{"formula": "ZnMoSc2", "sg": "P4/mmm", "xc": "MACE-MPA-0 (machine-learned potential)", "unit cell volume [Å³]": 74.96, "number of formula units Z": 1, "volume per atom [Å³]": 18.74}
{"formula": "KInS2", "sg": "P63/mmc", "xc": "r2SCAN+rVV10", "unit cell volume [Å³]": 189.0, "number of formula units Z": 2}
{"formula": "Fe2BiKO5", "sg": "P4/mmm", "xc": "r2SCAN+rVV10", "cell volume (Z = 1) [Å³]": 114.7, "volume per atom [Å³]": 12.74}
{"formula": "Sr2CeIrO6", "sg": "P21/c", "xc": "r2SCANh", "unit-cell volume (Z = 2) [Å³]": 280.0}
{"formula": "GaInP2", "sg": "Cmmm", "xc": "r2SCAN+D4", "unit-cell volume [Å³]": 1142, "number of formula units Z": 12, "volume per atom [Å³]": 23.80}
{"formula": "V3Mo3Si2", "sg": "R32", "xc": "r2SCAN+D3(BJ)", "cell volume (hexagonal axes) [Å³]": 321.6, "number of formula units Z": 3}
{"formula": "Ca2TeF2", "sg": "Fmmm", "xc": "hybrid DFT (HSE06)", "cell volume V (Z = 4) [Å³]": 394.9, "volume per atom [Å³]": 19.74}
{"formula": "Pb", "sg": "Fm-3m", "xc": "SevenNet-0 (machine-learned potential)", "unit cell volume (4 atoms) [Å³]": 127.9, "volume per atom [Å³]": 31.98}
{"formula": "CuBiSeCl2", "sg": "Cmc21", "xc": "r2SCAN+rVV10", "cell volume (20 atoms) [Å³]": 460.6}
{"formula": "CuNiV2", "sg": "P4/mmm", "xc": "SG4", "cell volume (4 atoms) [Å³]": 47.33}
{"formula": "RuNiCuAl2", "sg": "I4mm", "xc": "MACE-MPA-0 (machine-learned potential)", "unit cell volume (Z = 2) [Å³]": 130.1}
{"formula": "arsenopyrite-type OsAsS", "xc": "DFT (r2SCAN)", "cell volume V (12 atoms) [Å³]": 196.8}
{"formula": "K2Hf3Pd9As3P4", "sg": "P-6", "xc": "r2SCAN+rVV10", "cell volume V (Z = 1) [Å³]": 354.9, "volume per atom [Å³]": 16.90}
{"formula": "TcMoBr7", "sg": "Cm", "xc": "r2SCAN+rVV10", "conventional cell volume (Z = 2) [Å³]": 546.8}
{"formula": "Al2Ca2Ge2Te", "sg": "R-3m", "xc": "DFT (r2SCAN)", "unit cell volume (hexagonal axes) [Å³]": 518.7, "number of atoms in the cell": 21}
{"formula": "NbTi4N5", "sg": "I4/m", "xc": "PET-OMat-S (machine-learned potential)", "unit cell volume (Z = 2) [Å³]": 198.4}
{"formula": "Al4Ni2Co", "sg": "P4/mmm", "xc": "DFT (r2SCAN)", "unit cell volume [Å³]": 91.56, "number of atoms in the cell": 7}
{"formula": "C40 vanadium disilicide", "sg": "P6422", "xc": "DFT (r2SCAN)", "unit cell volume (9 atoms) [Å³]": 112.4}
{"formula": "NbNi", "sg": "R-3m", "xc": "DFT (r2SCAN)", "conventional cell volume (hexagonal axes, 78 atoms) [Å³]": 1094}
{"formula": "Sr2CsSbO5", "sg": "Immm", "xc": "hybrid DFT (HSE06)", "volume of the conventional unit cell [Å³]": 297.2, "number of formula units Z": 2}
{"formula": "CaPt", "sg": "Cmcm", "xc": "DFT (r2SCAN)", "unit-cell volume (Z = 4) [Å³]": 182.0}
{"formula": "WPb2TeO8", "sg": "I-4", "xc": "LAK", "unit cell volume [Å³]": 377.0, "number of formula units Z": 2}
{"formula": "ZnGeC", "sg": "P-1", "xc": "DFT (r2SCAN)", "unit cell volume [Å³]": 1185, "number of atoms in the cell": 72}
{"formula": "PtScMg", "sg": "Cmcm", "xc": "rev-vdW-DF2", "unit cell volume (Z = 4) [Å³]": 224.5, "volume per atom [Å³]": 18.71}
{"formula": "NpNaF5", "sg": "C2/c", "xc": "DFT (r2SCAN)", "conventional cell volume (Z = 4) [Å³]": 506.8}
{"formula": "NbAu3Te4", "sg": "P-43m", "xc": "PET-MAD-S 1.6 (machine-learned potential)", "volume of the unit cell [Å³]": 243.5, "number of atoms in the cell": 8, "volume per atom [Å³]": 30.44}
{"formula": "InCrAg2O4", "sg": "C2/m", "xc": "HISS", "remark": "not the ground state", "volume of the unit cell [Å³]": 211.2, "number of atoms in the cell": 16}
{"formula": "NaGd2F7", "sg": "P-1", "xc": "DFT (PBE)", "conventional cell volume [Å³]": 272.4, "number of atoms in the cell": 20}
{"formula": "SnSe2 (stannic selenide)", "sg": "R-3m", "xc": "r2SCAN+D3(BJ)", "unit-cell volume (hexagonal axes) [Å³]": 473.0, "number of formula units Z": 6}
{"formula": "In2Au", "sg": "I4/mcm", "xc": "DFT (r2SCAN)", "cell volume (Z = 4) [Å³]": 266.7}
{"formula": "OsSr2O6", "sg": "P-3", "xc": "DFT (PBEsol)", "volume of the unit cell [Å³]": 111.8, "number of atoms in the cell": 9, "volume per atom [Å³]": 12.42}
{"formula": "Heusler Pd2ZrAl", "sg": "Fm-3m", "xc": "vdW-DF-cx", "conventional cell volume (16 atoms) [Å³]": 261.8, "volume per atom [Å³]": 16.36}